DFT results

crystal, symmetry, functional, energy above the convex hull [meV per atom], crystallographic density Dx [g/cm^3]
MgCoGe2O6, P-1, r²SCAN+U, 8, 4.91